{"compound": "B20 CoSi", "space_group": "P213", "system": "Hf substituting for Co, 1 in 16", "method": "HSE06", "theoretical ε(lowest unoccupied) − ε(highest occupied) [eV]": 0.000}
{"compound": "CaV₂O₅", "space_group": "Pmmn, #59", "method": "DSH", "theoretical ε(lowest unoccupied) − ε(highest occupied) [eV]": 4.889, "largest atomic spin magnetic moment [μB]": 0.747}
{"compound": "MgCu₂GeTe₄", "space_group": "I4̄2m, #121", "system": "Pb_Cu center, sublattice concentration 1/10", "method": "AM05", "theoretical ε(lowest unoccupied) − ε(highest occupied) [eV]": 0.000}
{"compound": "SrZnB₂O₅", "space_group": "C2, #5", "system": "neutral Bᵢ center, simulation box of 27 atoms", "method": "DD-RSH-CAM", "theoretical ε(lowest unoccupied) − ε(highest occupied) [eV]": 3.547, "total spin moment ms of the cell [μB]": 1, "largest atomic spin magnetic moment [μB]": 0.277}
{"compound": "Ga₅Al₃As₇Sb", "space_group": "Pm, #6", "system": "neutral V_As center (site 4 of 7), simulation box of 32 atoms", "method": "mBJ", "theoretical ε(lowest unoccupied) − ε(highest occupied) [eV]": 0.000}
{"compound": "B5N4P", "space_group": "I-4m2", "system": "C substituting for N (site 2 of 2), 25% C", "method": "TASK", "theoretical ε(lowest unoccupied) − ε(highest occupied) [eV]": 0.000}